Calculated properties

Q: What does r2SCAN give for FeCuCa2O3Se (P4/nmm)?
A: The rigidity modulus is 51 GPa and the Young modulus is 132 GPa.

Task: estimate the r2SCAN result for Rh5Mn (Cmmm).
Answer: rigidity modulus 132 GPa, Young modulus 332 GPa, Poisson's ratio 0.26, mass per unit volume 11.5 g cm⁻³, bulk modulus under hydrostatic loading 230 GPa and Ranganathan–Ostoja-Starzewski anisotropy index 0.39

Q: What does r2SCAN give for Ir2MgB2 (I4/mmm)?
A: The rigidity modulus is 109 GPa, the Young modulus is 282 GPa, the Poisson's ratio is 0.29, the mass per unit volume is 12 g cm⁻³, the bulk modulus under hydrostatic loading is 225 GPa and the Ranganathan–Ostoja-Starzewski anisotropy index is 0.73.

Task: estimate the r2SCAN result for NiTi2Ge2 (C2/m).
Answer: rigidity modulus 73.8 GPa, Young modulus 191 GPa, Poisson's ratio 0.29, mass per unit volume 6.75 g cm⁻³ and bulk modulus under hydrostatic loading 153 GPa

Q: What does r²SCAN+rVV10 give for In3Se2S2 (C2/m)?
A: The rigidity modulus is 15.2 GPa, the Young modulus is 40.5 GPa, the Poisson's ratio is 0.34, the mass per unit volume is 4.85 g cm⁻³, the bulk modulus under hydrostatic loading is 40.7 GPa and the Ranganathan–Ostoja-Starzewski anisotropy index is 2.4.

Q: What does r²SCAN+rVV10 give for In4ZnP4S (R3m)?
A: The rigidity modulus is 32.7 GPa, the Young modulus is 84.9 GPa, the Poisson's ratio is 0.30, the mass per unit volume is 4.63 g cm⁻³, the bulk modulus under hydrostatic loading is 70.4 GPa and the Ranganathan–Ostoja-Starzewski anisotropy index is 0.71.

Task: estimate the r²SCAN+rVV10 result for rock-salt PbTe (Fm-3m).
Answer: rigidity modulus 27.5 GPa, Young modulus 68.4 GPa, Poisson's ratio 0.24, mass per unit volume 8.13 g cm⁻³, bulk modulus under hydrostatic loading 44.7 GPa and Ranganathan–Ostoja-Starzewski anisotropy index 2.6
Measurements on PbTe (Fm-3m) find a shear modulus of 21.1 GPa (rock salt, ultrasonic sound velocity), a Young's modulus of 54.1 GPa (300 K, ultrasonic pulse-echo), a Poisson's ratio of 0.27 (cubic, polycrystal, 293 K), a density of 8242 kg/m³ (cubic, 300 K) and a bulk modulus of 41 GPa (cubic, 293 K, polycrystal average from single-crystal data).

Q: What does r2SCAN give for Zn3LiKO4 (Cm)?
A: The rigidity modulus is 40 GPa and the Young modulus is 104 GPa.

Q: What does LDA give for Ta6Ag2N5 (P-3m1)?
A: The rigidity modulus is 107 GPa and the Young modulus is 284 GPa.

Q: What does r2SCAN give for Mn4AlB4 (Immm)?
A: The rigidity modulus is 152 GPa and the Young modulus is 345 GPa.

Q: What does r²SCAN+rVV10 give for InTlPm2Li4 (P4/mmm)?
A: The rigidity modulus is 36.2 GPa and the Young modulus is 86 GPa.

Task: estimate the r2SCAN result for GeSi (R-3m).
Answer: rigidity modulus 63 GPa and Young modulus 152 GPa

Q: What does r2SCAN give for MnNi2PdN (P4/mmm)?
A: The rigidity modulus is 81.5 GPa, the Young modulus is 215 GPa, the Poisson's ratio is 0.32, the mass per unit volume is 8.62 g cm⁻³, the bulk modulus under hydrostatic loading is 196 GPa and the Ranganathan–Ostoja-Starzewski anisotropy index is 0.12.

Q: What does r2SCAN give for Ba3VO6 (Cmc21)?
A: The rigidity modulus is 19 GPa and the Young modulus is 50 GPa.

Task: estimate the r²SCAN+rVV10 result for C12H19BiN2O4S (Pc).
Answer: rigidity modulus 4.1 GPa, Young modulus 10.6 GPa, Poisson's ratio 0.29, mass per unit volume 2.08 g cm⁻³, bulk modulus under hydrostatic loading 8.2 GPa and Ranganathan–Ostoja-Starzewski anisotropy index 2.3

Q: What does r²SCAN+U give for TaZrMn2O8 (Cmmm)?
A: The rigidity modulus is 95.5 GPa, the Young modulus is 247 GPa, the Poisson's ratio is 0.29, the mass per unit volume is 6.35 g cm⁻³, the bulk modulus under hydrostatic loading is 194 GPa and the Ranganathan–Ostoja-Starzewski anisotropy index is 1.8.

Task: estimate the PBEsol result for ZnPt6Ta (P4/mmm).
Answer: rigidity modulus 109 GPa and Young modulus 288 GPa

Task: estimate the r²SCAN+U result for WTl3F7 (R3m).
Answer: rigidity modulus 8.6 GPa, Young modulus 23.7 GPa, Poisson's ratio 0.38, mass per unit volume 7.56 g cm⁻³, bulk modulus under hydrostatic loading 32.0 GPa and Ranganathan–Ostoja-Starzewski anisotropy index 3.8

Task: estimate the r2SCAN result for BiCaO3 (R-3).
Answer: rigidity modulus 44.5 GPa, Young modulus 116 GPa, Poisson's ratio 0.31, mass per unit volume 6.54 g cm⁻³, bulk modulus under hydrostatic loading 94.9 GPa and Ranganathan–Ostoja-Starzewski anisotropy index 0.28

Q: What does r²SCAN+U+rVV10 give for V2Rb3Br9 (P63/mmc)?
A: The rigidity modulus is 6.5 GPa, the Young modulus is 17.3 GPa, the Poisson's ratio is 0.33, the mass per unit volume is 4.15 g cm⁻³, the bulk modulus under hydrostatic loading is 17.4 GPa and the Ranganathan–Ostoja-Starzewski anisotropy index is 2.6.

Task: estimate the r2SCAN result for AlCa3N3 (Cmce).
Answer: rigidity modulus 40.7 GPa, Young modulus 109 GPa, Poisson's ratio 0.33, mass per unit volume 3.16 g cm⁻³, bulk modulus under hydrostatic loading 108 GPa and Ranganathan–Ostoja-Starzewski anisotropy index 2.2
In experiments on AlCa3N3 (monoclinic, P21/c), the density is 2.993 g/cm³ (single crystal, calculated from X-ray cell).

Task: estimate the r²SCAN+U result for O'3-sodium nickelate (C2/m).
Answer: rigidity modulus 80.6 GPa and Young modulus 199 GPa

Q: What does r2SCAN give for Ba5Zn2B4O12F2 (C2/c)?
A: The rigidity modulus is 26.8 GPa, the Young modulus is 71.2 GPa, the Poisson's ratio is 0.33, the mass per unit volume is 5.00 g cm⁻³, the bulk modulus under hydrostatic loading is 67.6 GPa and the Ranganathan–Ostoja-Starzewski anisotropy index is 0.54.

Task: estimate the r2SCAN result for NaBH4 (P42/nmc).
Answer: rigidity modulus 12.2 GPa, Young modulus 31.0 GPa, Poisson's ratio 0.27, mass per unit volume 1.17 g cm⁻³, bulk modulus under hydrostatic loading 22.1 GPa and Ranganathan–Ostoja-Starzewski anisotropy index 0.52
As measured, it has a bulk modulus of 22.2 GPa (tetragonal). As measured, NaBH4 (Fm-3m) has a density of 1074 kg/m³ (298 K).